{"compound": "Zn2Sn2AsP3", "space_group": "No. 5", "system": "electrons in the conduction band", "method": "r2SCAN + spin-orbit coupling", "Seebeck coefficient (1e+18 cm⁻³ doping, 600 K) [μV/K]": -315, "Seebeck coefficient (1e+19 cm⁻³ doping, 600 K) [μV/K]": -185, "Seebeck coefficient (1e+20 cm⁻³ doping, 600 K) [μV/K]": -158}
{"compound": "CuSiAsS", "space_group": "R3m", "system": "holes", "method": "HSE06 + spin-orbit coupling", "Seebeck coefficient (1e+18 cm⁻³ doping, 600 K) [μV/K]": 604, "Seebeck coefficient (1e+19 cm⁻³ doping, 600 K) [μV/K]": 407, "Seebeck coefficient (1e+20 cm⁻³ doping, 600 K) [μV/K]": 216, "Seebeck coefficient (1e+21 cm⁻³ doping, 600 K) [μV/K]": 70}
{"compound": "BaInGeF", "space_group": "No. 129", "system": "electrons in the conduction band", "method": "HSE06 + spin-orbit coupling", "Seebeck coefficient (1e+18 cm⁻³ doping, 600 K) [μV/K]": 5, "Seebeck coefficient (1e+19 cm⁻³ doping, 600 K) [μV/K]": 5}
{"compound": "yttrium scandium oxide (Y3ScO6)", "space_group": "No. 148", "system": "electrons in the conduction band", "method": "HSE06 + spin-orbit coupling", "Seebeck coefficient (1e+18 cm⁻³ doping, 600 K) [μV/K]": -506, "Seebeck coefficient (1e+19 cm⁻³ doping, 600 K) [μV/K]": -311, "Seebeck coefficient (1e+20 cm⁻³ doping, 600 K) [μV/K]": -140, "Seebeck coefficient (1e+21 cm⁻³ doping, 600 K) [μV/K]": -80}
{"compound": "vanadium molybdenum oxide (V2MoO8)", "space_group": "No. 12", "system": "electrons in the conduction band", "method": "r2SCAN + spin-orbit coupling", "remark": "The undoped crystal's own electrons and holes change the coefficient by 10 μV/K or more up to 10¹⁹ per cm³ at 300 K, up to 10¹⁹ at 600 K and up to 10²⁰ at 900 K, and the second set's often at heavier doping and lower temperature too. Those values hang on the gap, and on giving electrons and holes the same relaxation time. r2SCAN usually makes a gap too narrow", "Seebeck coefficient (1e+18 cm⁻³ doping, 600 K) [μV/K]": -106, "Seebeck coefficient (1e+19 cm⁻³ doping, 600 K) [μV/K]": -109, "Seebeck coefficient (1e+20 cm⁻³ doping, 600 K) [μV/K]": -82}
{"compound": "K2Pt(IO3)6", "space_group": "R-3", "system": "holes", "method": "HSE06 + spin-orbit coupling", "remark": "The holes are so heavy that they may hop rather than move in bands, which the calculation assumes", "Seebeck coefficient (1e+18 cm⁻³ doping, 600 K) [μV/K]": 742, "Seebeck coefficient (1e+19 cm⁻³ doping, 600 K) [μV/K]": 543, "Seebeck coefficient (1e+20 cm⁻³ doping, 600 K) [μV/K]": 344, "Seebeck coefficient (1e+21 cm⁻³ doping, 600 K) [μV/K]": 137}
{"compound": "lead titanium oxide (Pb9TiO11)", "space_group": "No. 75", "system": "electrons in the conduction band", "method": "r2SCAN + spin-orbit coupling", "Seebeck coefficient (1e+18 cm⁻³ doping, 600 K) [μV/K]": -530, "Seebeck coefficient (1e+19 cm⁻³ doping, 600 K) [μV/K]": -336, "Seebeck coefficient (1e+20 cm⁻³ doping, 600 K) [μV/K]": -165, "Seebeck coefficient (1e+21 cm⁻³ doping, 600 K) [μV/K]": -58}
{"compound": "Bi4Ti3O12", "space_group": "Pc", "system": "electrons", "method": "r2SCAN + spin-orbit coupling", "Seebeck coefficient (1e+18 cm⁻³ doping, 600 K) [μV/K]": -602, "Seebeck coefficient (1e+19 cm⁻³ doping, 600 K) [μV/K]": -404, "Seebeck coefficient (1e+20 cm⁻³ doping, 600 K) [μV/K]": -215, "Seebeck coefficient (1e+21 cm⁻³ doping, 600 K) [μV/K]": -80}
{"compound": "chalcopyrite Ga2AsP", "space_group": "No. 122", "system": "p-type carriers", "method": "r2SCAN + spin-orbit coupling", "Seebeck coefficient (1e+18 cm⁻³ doping, 600 K) [μV/K]": 582, "Seebeck coefficient (1e+19 cm⁻³ doping, 600 K) [μV/K]": 386, "Seebeck coefficient (1e+20 cm⁻³ doping, 600 K) [μV/K]": 207, "Seebeck coefficient (1e+21 cm⁻³ doping, 600 K) [μV/K]": 79}
{"compound": "AuInS", "space_group": "P21/c", "system": "electrons", "method": "HSE06 + spin-orbit coupling", "Seebeck coefficient (1e+18 cm⁻³ doping, 600 K) [μV/K]": -600, "Seebeck coefficient (1e+19 cm⁻³ doping, 600 K) [μV/K]": -403, "Seebeck coefficient (1e+20 cm⁻³ doping, 600 K) [μV/K]": -211, "Seebeck coefficient (1e+21 cm⁻³ doping, 600 K) [μV/K]": -72}
{"compound": "CuMgInTe3", "space_group": "Cm", "system": "electrons", "method": "r2SCAN + spin-orbit coupling", "remark": "The undoped crystal's own electrons and holes change the coefficient by 10 μV/K or more up to 10¹⁸ per cm³ at 900 K, and the second set's often at heavier doping and lower temperature too. Those values hang on the gap, and on giving electrons and holes the same relaxation time. r2SCAN usually makes a gap too narrow. HSE06 gives these bands a gap of 1.24 eV", "Seebeck coefficient (1e+18 cm⁻³ doping, 600 K) [μV/K]": -426, "Seebeck coefficient (1e+19 cm⁻³ doping, 600 K) [μV/K]": -255, "Seebeck coefficient (1e+20 cm⁻³ doping, 600 K) [μV/K]": -132, "Seebeck coefficient (1e+21 cm⁻³ doping, 600 K) [μV/K]": -53}
{"compound": "benitoite-type BaSi4O9", "system": "electrons in the conduction band", "method": "HSE06 + spin-orbit coupling", "Seebeck coefficient (1e+18 cm⁻³ doping, 600 K) [μV/K]": -524, "Seebeck coefficient (1e+19 cm⁻³ doping, 600 K) [μV/K]": -327, "Seebeck coefficient (1e+20 cm⁻³ doping, 600 K) [μV/K]": -148, "Seebeck coefficient (1e+21 cm⁻³ doping, 600 K) [μV/K]": -59}
{"compound": "Y2SiO4Se", "space_group": "No. 57", "system": "p-type carriers", "method": "r2SCAN + spin-orbit coupling", "Seebeck coefficient (1e+18 cm⁻³ doping, 600 K) [μV/K]": 724, "Seebeck coefficient (1e+19 cm⁻³ doping, 600 K) [μV/K]": 525, "Seebeck coefficient (1e+20 cm⁻³ doping, 600 K) [μV/K]": 327, "Seebeck coefficient (1e+21 cm⁻³ doping, 600 K) [μV/K]": 123}
{"compound": "Rb2LiPO4", "space_group": "No. 36", "system": "electrons in the conduction band", "method": "r2SCAN + spin-orbit coupling", "Seebeck coefficient (1e+18 cm⁻³ doping, 600 K) [μV/K]": -485, "Seebeck coefficient (1e+19 cm⁻³ doping, 600 K) [μV/K]": -290, "Seebeck coefficient (1e+20 cm⁻³ doping, 600 K) [μV/K]": -118}
{"compound": "rubidium tetraperoxoniobate", "space_group": "No. 121", "system": "p-type carriers", "method": "r2SCAN + spin-orbit coupling", "remark": "The holes are so heavy that they may hop rather than move in bands, which the calculation assumes", "Seebeck coefficient (1e+18 cm⁻³ doping, 600 K) [μV/K]": 798, "Seebeck coefficient (1e+19 cm⁻³ doping, 600 K) [μV/K]": 600, "Seebeck coefficient (1e+20 cm⁻³ doping, 600 K) [μV/K]": 401, "Seebeck coefficient (1e+21 cm⁻³ doping, 600 K) [μV/K]": 202}
{"compound": "high-barium disilicate", "system": "electrons in the conduction band", "method": "HSE06 + spin-orbit coupling", "Seebeck coefficient (1e+18 cm⁻³ doping, 600 K) [μV/K]": -488, "Seebeck coefficient (1e+19 cm⁻³ doping, 600 K) [μV/K]": -293, "Seebeck coefficient (1e+20 cm⁻³ doping, 600 K) [μV/K]": -120}
{"compound": "NaGe2N3", "space_group": "No. 36", "system": "p-type carriers", "method": "HSE06 + spin-orbit coupling", "Seebeck coefficient (1e+18 cm⁻³ doping, 600 K) [μV/K]": 813, "Seebeck coefficient (1e+19 cm⁻³ doping, 600 K) [μV/K]": 614, "Seebeck coefficient (1e+20 cm⁻³ doping, 600 K) [μV/K]": 416, "Seebeck coefficient (1e+21 cm⁻³ doping, 600 K) [μV/K]": 221}
{"compound": "SrZr4(AsO4)6", "space_group": "No. 148", "system": "electrons in the conduction band", "method": "HSE06 + spin-orbit coupling", "Seebeck coefficient (1e+18 cm⁻³ doping, 600 K) [μV/K]": -740, "Seebeck coefficient (1e+19 cm⁻³ doping, 600 K) [μV/K]": -541, "Seebeck coefficient (1e+20 cm⁻³ doping, 600 K) [μV/K]": -343, "Seebeck coefficient (1e+21 cm⁻³ doping, 600 K) [μV/K]": -148}
{"compound": "MgMo2O7", "space_group": "P21", "system": "electrons", "method": "HSE06 + spin-orbit coupling", "remark": "The electrons are so heavy that they may hop rather than move in bands, which the calculation assumes", "Seebeck coefficient (1e+18 cm⁻³ doping, 600 K) [μV/K]": -778, "Seebeck coefficient (1e+19 cm⁻³ doping, 600 K) [μV/K]": -579, "Seebeck coefficient (1e+20 cm⁻³ doping, 600 K) [μV/K]": -381, "Seebeck coefficient (1e+21 cm⁻³ doping, 600 K) [μV/K]": -185}
{"compound": "zirconium diselenide", "space_group": "No. 186", "system": "p-type carriers", "method": "HSE06 + spin-orbit coupling", "Seebeck coefficient (1e+18 cm⁻³ doping, 600 K) [μV/K]": 563, "Seebeck coefficient (1e+19 cm⁻³ doping, 600 K) [μV/K]": 368, "Seebeck coefficient (1e+20 cm⁻³ doping, 600 K) [μV/K]": 188, "Seebeck coefficient (1e+21 cm⁻³ doping, 600 K) [μV/K]": 55}
{"compound": "Ba4Zr3TiO12", "space_group": "I4mm", "system": "electrons", "method": "r2SCAN + spin-orbit coupling", "Seebeck coefficient (1e+18 cm⁻³ doping, 600 K) [μV/K]": -684, "Seebeck coefficient (1e+19 cm⁻³ doping, 600 K) [μV/K]": -486, "Seebeck coefficient (1e+20 cm⁻³ doping, 600 K) [μV/K]": -295, "Seebeck coefficient (1e+21 cm⁻³ doping, 600 K) [μV/K]": -128}
{"compound": "lanthanum magnesium tin oxide (La2MgSnO6)", "space_group": "No. 148", "system": "electrons in the conduction band", "method": "r2SCAN + spin-orbit coupling", "Seebeck coefficient (1e+18 cm⁻³ doping, 600 K) [μV/K]": -782, "Seebeck coefficient (1e+19 cm⁻³ doping, 600 K) [μV/K]": -584, "Seebeck coefficient (1e+20 cm⁻³ doping, 600 K) [μV/K]": -388, "Seebeck coefficient (1e+21 cm⁻³ doping, 600 K) [μV/K]": -210}
{"compound": "CsNa2Be6(BO3)5", "space_group": "C2", "system": "electrons", "method": "r2SCAN + spin-orbit coupling", "Seebeck coefficient (1e+18 cm⁻³ doping, 600 K) [μV/K]": -512, "Seebeck coefficient (1e+19 cm⁻³ doping, 600 K) [μV/K]": -316, "Seebeck coefficient (1e+20 cm⁻³ doping, 600 K) [μV/K]": -137}
{"compound": "Cu2MoO4", "space_group": "Fddd", "system": "holes", "method": "HSE06 + spin-orbit coupling", "Seebeck coefficient (1e+18 cm⁻³ doping, 600 K) [μV/K]": 629, "Seebeck coefficient (1e+19 cm⁻³ doping, 600 K) [μV/K]": 431, "Seebeck coefficient (1e+20 cm⁻³ doping, 600 K) [μV/K]": 238, "Seebeck coefficient (1e+21 cm⁻³ doping, 600 K) [μV/K]": 83}
{"compound": "calcium gold fluoride (CaAu2F12)", "space_group": "No. 5", "system": "electrons in the conduction band", "method": "HSE06 + spin-orbit coupling", "remark": "The electrons are so heavy that they may hop rather than move in bands, which the calculation assumes", "Seebeck coefficient (1e+18 cm⁻³ doping, 600 K) [μV/K]": -797, "Seebeck coefficient (1e+19 cm⁻³ doping, 600 K) [μV/K]": -599, "Seebeck coefficient (1e+20 cm⁻³ doping, 600 K) [μV/K]": -400, "Seebeck coefficient (1e+21 cm⁻³ doping, 600 K) [μV/K]": -203}
{"compound": "silver niobium sulfide (AgNbS3)", "space_group": "No. 63", "system": "p-type carriers", "method": "r2SCAN + spin-orbit coupling", "remark": "The undoped crystal's own electrons and holes change the coefficient by 10 μV/K or more up to 10¹⁹ per cm³ at 300 K, up to 10²⁰ at 600 K and up to 10²⁰ at 900 K, and the second set's often at heavier doping and lower temperature too. Those values hang on the overlap, and on giving electrons and holes the same relaxation time. r2SCAN can close a real gap. HSE06 gives these bands a gap of 0.29 eV", "Seebeck coefficient (1e+18 cm⁻³ doping, 600 K) [μV/K]": 23, "Seebeck coefficient (1e+19 cm⁻³ doping, 600 K) [μV/K]": 32, "Seebeck coefficient (1e+20 cm⁻³ doping, 600 K) [μV/K]": 87, "Seebeck coefficient (1e+21 cm⁻³ doping, 600 K) [μV/K]": 55}
{"compound": "potassium cadmium antimonide (KCdSb)", "space_group": "No. 129", "system": "electrons in the conduction band", "method": "HSE06 + spin-orbit coupling", "Seebeck coefficient (1e+18 cm⁻³ doping, 600 K) [μV/K]": -95, "Seebeck coefficient (1e+19 cm⁻³ doping, 600 K) [μV/K]": -163, "Seebeck coefficient (1e+20 cm⁻³ doping, 600 K) [μV/K]": -86}
{"compound": "cadmium zinc selenide (CdZnSe2)", "space_group": "No. 115", "system": "p-type carriers", "method": "r2SCAN + spin-orbit coupling", "Seebeck coefficient (1e+18 cm⁻³ doping, 600 K) [μV/K]": 597, "Seebeck coefficient (1e+19 cm⁻³ doping, 600 K) [μV/K]": 401, "Seebeck coefficient (1e+20 cm⁻³ doping, 600 K) [μV/K]": 223, "Seebeck coefficient (1e+21 cm⁻³ doping, 600 K) [μV/K]": 93}
{"compound": "Zn2Ge2AsP3", "space_group": "No. 5", "system": "p-type carriers", "method": "r2SCAN + spin-orbit coupling", "Seebeck coefficient (1e+18 cm⁻³ doping, 600 K) [μV/K]": 589, "Seebeck coefficient (1e+19 cm⁻³ doping, 600 K) [μV/K]": 394, "Seebeck coefficient (1e+20 cm⁻³ doping, 600 K) [μV/K]": 217, "Seebeck coefficient (1e+21 cm⁻³ doping, 600 K) [μV/K]": 81}
{"compound": "yttrium silver telluride (YAgTe2)", "space_group": "No. 113", "system": "p-type carriers", "method": "HSE06 + spin-orbit coupling", "Seebeck coefficient (1e+18 cm⁻³ doping, 600 K) [μV/K]": 527, "Seebeck coefficient (1e+19 cm⁻³ doping, 600 K) [μV/K]": 335, "Seebeck coefficient (1e+20 cm⁻³ doping, 600 K) [μV/K]": 169, "Seebeck coefficient (1e+21 cm⁻³ doping, 600 K) [μV/K]": 67}
{"compound": "silver vanadium phosphorus oxide", "space_group": "No. 12", "system": "p-type carriers", "method": "HSE06 + spin-orbit coupling", "remark": "The holes are so heavy that they may hop rather than move in bands, which the calculation assumes", "Seebeck coefficient (1e+18 cm⁻³ doping, 600 K) [μV/K]": 785, "Seebeck coefficient (1e+19 cm⁻³ doping, 600 K) [μV/K]": 586, "Seebeck coefficient (1e+20 cm⁻³ doping, 600 K) [μV/K]": 388, "Seebeck coefficient (1e+21 cm⁻³ doping, 600 K) [μV/K]": 192}
{"compound": "rutile stannic oxide", "space_group": "No. 136", "system": "p-type carriers", "method": "r2SCAN + spin-orbit coupling", "Seebeck coefficient (1e+18 cm⁻³ doping, 600 K) [μV/K]": 643, "Seebeck coefficient (1e+19 cm⁻³ doping, 600 K) [μV/K]": 446, "Seebeck coefficient (1e+20 cm⁻³ doping, 600 K) [μV/K]": 253, "Seebeck coefficient (1e+21 cm⁻³ doping, 600 K) [μV/K]": 101}